Calculations on tetragonal LiMgGaTe3 (I-42d, no. 122) with r2SCAN+rVV10 yield a unit cell volume of 1477 Å³ and a number of formula units Z of 8.